When Pb4Si3 (R3m) (on the lattice of Sn4Si3) is calculated with r²SCAN, the mean nearest-neighbour distance is 2.599 Å and the ⟨d⟩ from the Pb site to its 4 NNs is 2.722 Å.

We ran r²SCAN on HfZr2AuN (P4/mmm) and found that its imaginary part of the interband dielectric function at 3 eV is 15 and its imaginary part of the interband dielectric function at 5 eV is 6.1.

When Cs$_2$H$_2$P$_2$O$_7$ (C2/c) is calculated with r²SCAN, the number of electrons in occupied 2p states per O atom is 5.0 and the barycentre of the filled part of the O 2p band referenced to the valence band edge E$_v$ is -2.55 eV.

We ran LDA on La3Sb2S (P-3m1) and found that its density of states within about 0.2 eV of the Fermi energy is 0.359 states/eV per atom.

We ran r²SCAN on crystalline HfW on top of HfO$_2$, interfacial oxygen 4.5 nm⁻² (remark: a learned potential made the glass; this method failed its lab check) and found that its effective metal work function is 3.750 eV.

When Sr2Bi2O5 (P21/c) is calculated with r²SCAN, the computed lowest direct energy gap with spin–orbit effects is 2.41 eV.

When ZnMnF$_4$ (P2$_1$/c) is calculated with r2SCAN+U, the energy above the convex hull is 3 meV atom⁻¹ and the ρ is 4.41 g/cc.

We ran r²SCAN on LaCoRh$_2$Ga$_4$ (R$\bar{3}$m) (remark: metallic, and in good metals electrons carry most of the heat) and found that its K/G is 2.11, its longitudinal sound velocity is 4.71 km/s, its transverse elastic wave velocity v$_t$ is 2.53 km/s, its average sound velocity is 2.83 km/s, its Θ$_D$ is 328 K and its κ$_{ph}$,min is 0.83 W/(m·K).

We ran r2SCAN+U on Sr$_6$FeRu$_2$O$_{12}$ (C2/m) and found that its ρ is 5.60 g/cc.

When BaSrGaTaO$_6$ (F$\bar{4}$3m) is calculated with r²SCAN, the shallow-donor binding energy in the hydrogenic effective-mass approximation is 64.4 meV, the donor Bohr radius is 3.73 Å and the static dielectric constant for point-charge screening is 30.3.

We ran r2SCAN+rVV10 on Ba$_9$S$_2$Br$_{14}$ (P$\bar{3}$) and found that its average Bader charge of Ba is 1.55 e, its average Bader charge of S is -1.40 e and its average Bader charge of Br is -0.80 e.

When Ba$_3$PtAg (Cmmm) is calculated with r²SCAN, the formation energy per atom is -0.47 eV/atom.

When CaFeOSe (Pnma) is calculated with r²SCAN, the highest phonon frequency ω$_{max}$ is 613 1/cm, the highest LO phonon frequency at Γ is 613 1/cm, the average phonon frequency ⟨ω⟩ is 229 1/cm, the Debye temperature θ$_D$ from the average phonon frequency is 439 K, the maximum phonon gap is 48 1/cm and the ZPE is 42.5 meV atom⁻¹.

When CsTlIn$_2$I$_4$ (P2/m) (+1% uniaxial strain parallel to [010]) is calculated with LAK, the computed band-gap energy is 2.22 eV.

We ran r²SCAN on delafossite CuAlO$_2$ (R$\bar{3}$m) (600 K) and found that its median mean free path of heat carriers is 21 nm, its median group speed of heat-conducting phonon modes is 5.0 km/s and its median lifetime of the phonons responsible for heat conduction is 3.6 ps.

We ran r²SCAN on PbCd4Se5 (R3m) and found that its formation energy per atom is -0.68 eV/atom.

When Li$_{\mathrm{Mg}}$ in struvite (NH$_4$MgPO$_4$·6H$_2$O) (equilibrated with the crystal's decomposition phases) is calculated with r2SCAN+rVV10 with HSE06 band edges (remark: further charges may be stable), the formation energy at the VBM for charge state +1 is 1.99 eV, the formation energy at the VBM for charge state 0 is 1.94 eV and the formation energy at the VBM for charge state -1 is 4.23 eV.

We ran r²SCAN on Fe$_2$Pt$_6$Au (C2/m) and found that its Drude plasma frequency is 4.06 eV, its rms electron group velocity at E$_F$ is 3.72 ×10⁵ m/s, its product of electrical resistivity ρ and carrier mean free path λ is 13.9 ×10⁻¹⁶ Ω m², its minimum plasma frequency is 3.83 eV, its Drude plasma energy (maximum over directions) is 4.43 eV and its best-axis ρλ is 12.7 ×10⁻¹⁶ Ω m².

We ran r2SCAN + SOC on electrons in La5GaSe8 (I-4) and found that its 600 K Seebeck coefficient when doped to 1e+18 carriers per cubic centimeter is -571 μV K⁻¹, its 600 K Seebeck coefficient when doped to 1e+19 carriers per cubic centimeter is -375 μV K⁻¹, its 600 K Seebeck coefficient when doped to 1e+20 carriers per cubic centimeter is -199 μV K⁻¹ and its 600 K Seebeck coefficient when doped to 1e+21 carriers per cubic centimeter is -111 μV K⁻¹.

When a random alloy of Cd0.625Mg0.375GeAs2 (I-42d) is calculated with HSE, the computed band-gap energy is 0.91 eV.

When TiCoZn (Cmcm) is calculated with GGA-PBEsol, the lowest Γ-point phonon frequency excluding acoustic modes (imaginary reported as negative) is 108.4 1/cm.

We ran HSE on cubic Sc$_2$O$_3$ (Ia$\bar{3}$) and found that its computed band-gap energy is 5.69 eV. Measurements on it find a band gap of 6.0 eV (approximate).

When orthorhombic PtSi (011)/tetragonal TlInSe$_2$ (110) is calculated with r2SCAN+rVV10 (remark: this method failed a lab check: work of separation), the work of interfacial separation is 0.64 J m⁻².

When Sc$_2$RuCd$_2$ (I4/mmm) is calculated with HSE, the lowest Γ-point phonon frequency excluding acoustic modes (imaginary reported as negative) is 77.22 1/cm.

When Ba2LaFe3O9 (P-3m1) is calculated with r2SCAN+U shifted to the HSE06 gap, the long-wavelength limit of the optical refractive index n$_∞$ is 3.90, the ε$_{inf}$ is 15.2, the refractive index at 589 nm is 2.02, the long-wavelength birefringence is 1.110, the optical anisotropy Δn (589 nm) is 0.249 and the direct absorption onset at α = 1 μm⁻¹ is 0.67 eV.

When P63mc BeO(0001)A on P21 Te2O5(001) is calculated with r2SCAN+rVV10, the work of interfacial separation is 1.71 J m⁻², the shortest interfacial contact distance is 1.55 Å and the interfacial dipole shift is -0.240 eV.

When Sr$_6$Y$_2$Al$_4$O$_{15}$ (C2) is calculated with r²SCAN, the √⟨u_a²⟩ of Al at 298 K is 0.069 Å, the Al rms displacement from equilibrium along b, ⟨u_b²⟩^(1/2), at 298 K is 0.066 Å, the rms thermal displacement of Al atoms parallel to c at 298 K is 0.064 Å, the √⟨u_a²⟩ of O at 298 K is 0.103 Å, the O rms displacement from equilibrium along b, ⟨u_b²⟩^(1/2), at 298 K is 0.109 Å and the rms thermal displacement of O atoms parallel to c at 298 K is 0.102 Å.

When Rh2Ge (P-62m) is calculated with HISS, the density of states within about 0.2 eV of the Fermi energy is 0.517 states/eV per atom.

When RaSrCl$_4$ (P4/mmm) is calculated with r2SCAN+rVV10 shifted to the HSE06 gap, the refractive index at 589 nm (E ⊥ c) is 1.71 and the refractive index n in the crystallographic c direction at λ = 589 nm is 1.72.

When GaMoSbSe$_5$ (P3) is calculated with r2SCAN+rVV10, the ρ is 5.81 g/cc, the formation energy ΔE$_{cp}$ relative to the most competing phases is 55 meV atom⁻¹ and the cohesive energy is 3.70 eV/atom.

We ran HSE06 + SOC on holes in SrGeSe2 (Pmc21) and found that its 900 K Seebeck coefficient when doped to 1e+18 carriers per cubic centimeter is 664 μV K⁻¹, its 900 K Seebeck coefficient when doped to 1e+19 carriers per cubic centimeter is 481 μV K⁻¹, its 900 K Seebeck coefficient when doped to 1e+20 carriers per cubic centimeter is 292 μV K⁻¹ and its 900 K Seebeck coefficient when doped to 1e+21 carriers per cubic centimeter is 136 μV K⁻¹.

When CaNi$_2$Ga (R$\bar{3}$m) is calculated with r²SCAN, the ħω_p (intraband, unscreened) is 5.39 eV, the smallest principal value of unscreened ħω_p is 2.71 eV, the lowest plasmon frequency is 7.00 eV, the −Re(ε)/Im(ε) at a wavelength of 633 nm is 0.15, the solar absorptance α$_s$ (opaque) is 41 % and the visible light transmission (VLT) through a 10 nm film is 36 %.